{"formula": "TiPd2Bi", "sg": "P4/mmm, no. 123", "xc": "DFT-r2SCAN", "Bi 6p orbital occupancy per atom": 3.3, "occupied Bi 6p band center relative to the Fermi level [eV]": -3.79}